Simulation summary

Within HSE, ZnAgIn2Ba (I4mm, #107) is found to have a density of states within about 0.2 eV of the Fermi level of 0.448 states/eV per atom.
Within HSE, YBaS2F (P4/mmm, #123) is found to have a calculated smallest direct gap of 3.247 eV and a hole mass (harmonic mean over directions) of 0.555 m_e.
Na2Ag3Cd (R-3m) was studied in r²SCAN, where its states at the Fermi level equals 0.27 per eV per atom.
cubic BAs (110)/Ruddlesden-Popper Ba2ZrS4 (101), fit 3 was studied in r2SCAN+rVV10, where its work of separation equals 0.876 J/m², its shortest distance across equals 1.92 Å and its interface dipole equals 1.23 eV.
Within r²SCAN, barium hydride iodide (P4/nmm, #129) (gap: HSE06, wavelength: 589, thickness: 500) is found to have a calculated Kane energy of the transition across the least direct gap of 0.00 eV.
ordered Si0.1Ge0.9 (I-4m2, #119) (+1.6% uniaxial deformation along [110]) was studied in Tersoff (force field), where its volume equals 22.5 Å³/atom.
Within r2SCAN+rVV10, ordered Hg0.5Zn0.5Se0.5S0.5 (R3m, #160) is found to have a volume of 23.9 Å³/atom.
the YSc0.5Lu0.5O3/LaScO3 interface grown on KNbO3(001) was studied in a dielectric-dependent hybrid + spin-orbit coupling, where its calculated first layer's gap equals 6.723 eV and its calculated second layer's gap equals 6.197 eV.